Calculated properties

monoclinic Cu2HfSSe2 (space group C2/m, no. 12) by DFT-r2SCAN → B/G 2.18, longitudinal sound velocity v_L 3.67 km s⁻¹, shear wave velocity 1.96 km s⁻¹, average sound velocity 2.19 km s⁻¹, Debye temperature T_D 239 K, κ_ph,min 0.57 W/(m K)